compound, symmetry, case, theory, remark, result
MgO₄Zn₃, "Cm, No. 8", -, DFT-r2SCAN, -, thermal expansion at 300 K (a) 3.3 ppm/K; thermal expansion at 300 K (b) 4.8 ppm/K; thermal expansion at 300 K (c) 5.6 ppm/K
BiSb3Te6, Cm, "interstitial Te, in the growth that favours it most", r2SCAN+rVV10 with HSE06 band edges, -, formation energy with Fermi level in mid gap 2.53 eV
GaLaZn, "P6₃/mmc, No. 194", -, DFT-r2SCAN, has imaginary modes; without LO-TO splitting, highest zone-center phonon frequency 192 cm-1
Ga₄La₃Si₂, "C2/m, No. 12", -, DFT-r2SCAN, -, "electrons per atom (filled shells, Ga 4p) 2.2; band centre from the Fermi level (filled shells, Ga 4p) -2.91 eV; electrons per atom (filled shells, Si 3p) 2.8; band centre from the Fermi level (filled shells, Si 3p) -3.11 eV"
1T-tantalum carbosulfide (0001), -, S termination above Ta, r2SCAN+rVV10, -, work function 5.59 eV
Al₂AmSe₄, "Cccm, No. 66", -, DFT-HSE06, -, theoretical band gap 2.21 eV
Bi2InTe4, R-3m, -, optB86b-vdW, -, volume 33.2 Å³/atom
PtRhV₂, "Cmmm, No. 65", -, DFT-r2SCAN, -, bulk modulus 222 GPa